We ran r2SCAN+rVV10 on tetragonal C17H16N2 (I41) and found that its zz component of the N electric-field-gradient tensor in its principal axis system is -8.50 ×10²¹ V/m², its asymmetry parameter of the electric field gradient at N is 0.34, its size of the N NMR quadrupolar coupling C_Q is 4.20 MHz and its frequency of the uppermost N NQR line is 3.51 MHz. We ran DFT (r2SCAN) on orthorhombic HfZnSi (Pnma) and found that its C_abs/V of a small sphere in water (400–700 nm) is 12 μm²/μm³ and its C_abs/V of a small sphere in water (700–1350 nm) is 4.5 μm²/μm³. We ran DFT (r2SCAN) on W3Mo (P2/m) and found that its average interband contribution to Im(ε) in the 800–2500 nm range is 21. When tetragonal NbFe4P2 (P42/mnm) is calculated with DFT (r2SCAN), the Nb 4d partial density of states at the Fermi level per eV per Nb atom is 0.67, the Fe 3d partial density of states at the Fermi level per eV per Fe atom is 0.69 and the P 3p partial density of states at the Fermi level per eV per P atom is 0.096.